Calculated properties

ScPd9Sb2 (P4/mmm) / r²SCAN / hull distance 30 meV/atom / E_coh per atom 4.38 eV/atom / total density of states (TDOS) at E_F 0.37 per eV per atom / γ_band 10.3 mJ/(mol K²) / ρ_calc 10.76 g cm⁻³ / formation energy with SOC -0.537 eV/atom